Compound  Symmetry  Case  Method  Result
AgMgF3  R-3c  -  r2SCAN  magnetic moment 0.00 μB per atom
TaV₂N₃  #187  -  r2SCAN  mass density 9.64 g/cc; E_compound − E_competing phases 67 meV per atom; E_coh 6.57 eV/atom; Fermi-level density of states 0.07 per eV per atom
Na₄Ag₂Se₃  #71  temperature: 300  PET-MAD, anharmonic (SCPH), static frequency at 300 K, on a structure that the potential relaxed and DFT didn't  lowest static optical phonon frequency at Γ (SCPH, ML potential, 300 K) -32 1/cm
SiSe₂  #72  on the lattice of SiS2  PBE+D3(BJ)  static dielectric constant κ 8.2
BaSn₃Te₂S₂  #6  -  r2SCAN  cell volume per atom 31.0 Å^3/atom
K₂CoPdF₆  #225  -  r²SCAN+U  mass density 4.10 g/cc; E_compound − E_competing phases 7 meV per atom
BaCuAs  #194  -  anisotropic Eliashberg theory in PBEsol  Tc (aniso. Eliashberg) 0.0 K
LiBa4N3  R3m  -  rev-vdW-DF2  mass density 5.14 g/cc; E_compound − E_competing phases 91 meV per atom; Fermi-level density of states 0.50 per eV per atom